Computed values

- Mg4Si3GeN8 (P1, #1): DFT-PBEsol cell volume V 174.8 Å³, number of atoms in the cell 16
- NbPd (P4/mmm): MACE-MPA-0 (machine-learned potential) conventional cell volume (Z = 1) 32.73 Å³
- K2NaZnF6 (I4/m, #87): DFT-HSE06 volume of the unit cell 291.6 Å³, number of atoms in the cell 20
- FeSCl (Pca21): r2SCAN+rVV10 unit cell volume (12 atoms) 276.8 Å³
- Mg3CdGe8 (R-3m, #166): DFT-PBEsol cell volume (hexagonal axes, 36 atoms) 758.6 Å³
- YSc4 (I4/mmm, #139): DFT-r2SCAN cell volume V 266.0 Å³, number of formula units Z 2
- LiSb3O4Br2 (Amm2, #38): DFT-r2SCAN cell volume 352.6 Å³, number of atoms in the cell 20
- Fe2Ni2PdAs4 (C2/m, #12): r2SCAN+rVV10 volume of the conventional unit cell (18 atoms) 271.6 Å³
- CdGeBi2 (I-42d, #122): DFT-r2SCAN unit cell volume (Z = 4) 557.5 Å³
- B2NP (P-6m2, #187): rVV10 cell volume V 51.23 Å³, number of formula units Z 1
- In4SbAs3 (P-43m): PBEsol+D3(BJ) cell volume (8 atoms) 231.0 Å³, volume per atom 28.88 Å³
- InGa2Al3Sb6 (Cm, #8): DFT-PBEsol conventional cell volume (24 atoms) 717.6 Å³
- PbCd3S4 (Pm, #6): DFT-r2SCAN conventional cell volume (Z = 1) 217.7 Å³
- SrZr2N3 (P-3m1, #164): DFT-PBEsol unit cell volume 79.92 Å³, number of atoms in the cell 6, volume per atom 13.32 Å³
- MgGa2Se3Te (C2, #5): DFT-HSE06 unit cell volume 766.8 Å³, number of formula units Z 4, volume per atom 27.39 Å³
- CdPtF6 (P-31c): DFT-r2SCAN volume of the conventional unit cell (Z = 2) 219.7 Å³, volume per atom 13.73 Å³
- InGa15N16 (P3m1): r2SCANh unit cell volume (32 atoms) 368.6 Å³
- ZrReS4 (P-6m2, #187): PBE+D3(BJ) unit cell volume 116.2 Å³, number of atoms in the cell 6, volume per atom 19.37 Å³
- SrCuGe2 (Cmcm): DFT-r2SCAN volume of the conventional unit cell 330.6 Å³, number of atoms in the cell 16
- In2Te5 (I4/m): PET-MAD-S 1.6 (machine-learned potential) unit cell volume 505.5 Å³, number of atoms in the cell 14
- alpha-titanium(III) oxide: PBE+D3 volume of the unit cell (hexagonal axes) 308.7 Å³, number of atoms in the cell 30
- LuOsGe (P-62m, #189): DFT-r2SCAN unit cell volume 161.0 Å³, number of atoms in the cell 9
- Rb2ZrS3 (Cmcm, #63): DFT-PBE volume of the unit cell 766.3 Å³, number of formula units Z 4
- K2TlSeS (P21/m, #11): r2SCAN+rVV10 volume of the conventional unit cell (Z = 2) 313.5 Å³
- SnSiC2 (R3m, #160): PET-MAD-S 1.6 (machine-learned potential) volume of the conventional unit cell (hexagonal axes) 158.1 Å³, number of formula units Z 3
- SrAg2ZrSe4 (Cmm2): DFT-r2SCAN (remark: doubtful: it relaxed to a cell whose proportions differ from the given one's by over 8%) unit cell volume (16 atoms) 399.8 Å³, volume per atom 24.99 Å³
- Ni2Ga2Al (P-3m1, #164): DFT-PBEsol cell volume V (5 atoms) 67.20 Å³
- NbWSe4 (P-6m2): optB88-vdW conventional cell volume (Z = 1) 132.9 Å³, volume per atom 22.15 Å³
- Fe2PdS4 (P21/c): r2SCAN+rVV10 cell volume 266.8 Å³, number of formula units Z 2
- InGaNAs (R3m): DFT-PBEsol unit cell volume (hexagonal axes) 223.9 Å³, number of atoms in the cell 12, volume per atom 18.66 Å³
- Ge5Si4C (R3m): PET-OMat-S (machine-learned potential) unit-cell volume (hexagonal axes) 596.9 Å³, number of formula units Z 3
- Co21B6Sn2 (Fm-3m): DFT-PBEsol volume of the conventional unit cell (Z = 4) 1141 Å³